Fr2ZnSe2 in Ibam by r2SCAN+rVV10 => energy above the hull (EAH) 0.0 meV atom⁻¹, volumetric mass density 6.11 g/cm³, ΔHf (incl. SOC) -1.203 eV atom⁻¹
Mn2SnS6 in C2/m by r2SCAN+rVV10 => energy above the hull (EAH) 28 meV atom⁻¹, cohesion energy 3.88 eV atom⁻¹, volumetric mass density 3.89 g/cm³, ΔHf (incl. SOC) -0.677 eV atom⁻¹
Cs6BrF5 in C2/m by r2SCAN+rVV10 => energy above the hull (EAH) 53 meV atom⁻¹, cohesion energy 3.60 eV atom⁻¹, volumetric mass density 4.56 g/cm³
Li3PrAs2 in P-3m1 by DFT (r2SCAN) (remark: 4f levels left out) => energy above the hull (EAH) 0.0 meV atom⁻¹, volumetric mass density 4.59 g/cm³
LaO (lanthanum monoxide) in P63/m by r2SCAN+rVV10 => energy above the hull (EAH) 124 meV atom⁻¹, cohesion energy 6.55 eV atom⁻¹, volumetric mass density 5.15 g/cm³
Tl2TiS3 in P21/m by r2SCAN+rVV10 => energy above the hull (EAH) 2 meV atom⁻¹, cohesion energy 4.14 eV atom⁻¹, volumetric mass density 6.59 g/cm³, ΔHf (incl. SOC) -0.956 eV atom⁻¹
MnPa2S6 in Pnnm by r2SCAN+rVV10 => energy above the hull (EAH) 71 meV atom⁻¹, cohesion energy 5.52 eV atom⁻¹, volumetric mass density 5.32 g/cm³, ΔHf (incl. SOC) -1.571 eV atom⁻¹
MgZnSeS in P3m1 by DFT (r2SCAN) => energy above the hull (EAH) 86 meV atom⁻¹, cohesion energy 3.34 eV atom⁻¹, volumetric mass density 3.66 g/cm³
NaLiLa2Ti4O12 in P1 by DFT (r2SCAN) => energy above the hull (EAH) 31 meV atom⁻¹, cohesion energy 6.49 eV atom⁻¹, volumetric mass density 4.96 g/cm³
C15H17NO3 in P21 by r2SCAN+rVV10 => energy above the hull (EAH) 178 meV atom⁻¹, cohesion energy 4.89 eV atom⁻¹, volumetric mass density 1.34 g/cm³
Ba2Ti6O11N2 in C2/m by DFT (r2SCAN) => energy above the hull (EAH) 26 meV atom⁻¹, cohesion energy 6.56 eV atom⁻¹, volumetric mass density 4.73 g/cm³
CuI (cuprous iodide) in P3m1 by r2SCAN+rVV10 => energy above the hull (EAH) 13 meV atom⁻¹, cohesion energy 2.97 eV atom⁻¹, volumetric mass density 6.04 g/cm³, ΔHf (incl. SOC) -0.166 eV atom⁻¹ [experiment: CuI (F-43m): cohesive energy 2.65 eV per atom, formation enthalpy -0.351 eV/atom (298.15 K); CuI (phase not stated): density 5.67 g/cm³ (cubic crystals)]
InGaThCl6 in P-31c by r2SCAN+rVV10 => energy above the hull (EAH) 115 meV atom⁻¹, cohesion energy 3.98 eV atom⁻¹, volumetric mass density 3.51 g/cm³, ΔHf (incl. SOC) -1.767 eV atom⁻¹
AgMgCl4 in P21/c by r2SCAN+rVV10 => energy above the hull (EAH) 27 meV atom⁻¹, cohesion energy 3.08 eV atom⁻¹, volumetric mass density 3.33 g/cm³
SrHfSiO5 in C2/c by DFT (r2SCAN) => energy above the hull (EAH) 8 meV atom⁻¹, cohesion energy 6.84 eV atom⁻¹, volumetric mass density 5.81 g/cm³, ΔHf (incl. SOC) -3.460 eV atom⁻¹
ZnMnF4 in Pnc2 by r2SCAN+U => energy above the hull (EAH) 5 meV atom⁻¹, volumetric mass density 4.48 g/cm³
AgScTe2 in R3m by r2SCAN+rVV10 => energy above the hull (EAH) 21 meV atom⁻¹, cohesion energy 4.01 eV atom⁻¹, volumetric mass density 5.89 g/cm³, ΔHf (incl. SOC) -0.902 eV atom⁻¹
SrCdMn2Cl8 in P2/m by r2SCAN+U+rVV10 => energy above the hull (EAH) 53 meV atom⁻¹, volumetric mass density 3.30 g/cm³
Cs4TlF5 in I4 by DFT (r2SCAN) => energy above the hull (EAH) 12 meV atom⁻¹, cohesion energy 3.57 eV atom⁻¹, volumetric mass density 5.30 g/cm³, ΔHf (incl. SOC) -2.638 eV atom⁻¹
RbPO3 (rubidium polyphosphate) in P21/c by DFT (r2SCAN) => energy above the hull (EAH) 0.0 meV atom⁻¹, cohesion energy 4.98 eV atom⁻¹, volumetric mass density 3.29 g/cm³
Na2NpO2Cl4 in C2/m by DFT (r2SCAN) => energy above the hull (EAH) 35 meV atom⁻¹, cohesion energy 4.16 eV atom⁻¹, volumetric mass density 3.65 g/cm³, ΔHf (incl. SOC) -2.240 eV atom⁻¹
CsSrNp2O7 in P4/mmm by DFT (r2SCAN) => energy above the hull (EAH) 96 meV atom⁻¹, cohesion energy 5.88 eV atom⁻¹, volumetric mass density 6.72 g/cm³, ΔHf (incl. SOC) -3.098 eV atom⁻¹
RbLiRhF6 in P312 by DFT (r2SCAN) => energy above the hull (EAH) 33 meV atom⁻¹, cohesion energy 3.86 eV atom⁻¹, volumetric mass density 3.51 g/cm³
LiAg3Mn2O6 in C2/m by r2SCAN+U => energy above the hull (EAH) 0.0 meV atom⁻¹, volumetric mass density 6.53 g/cm³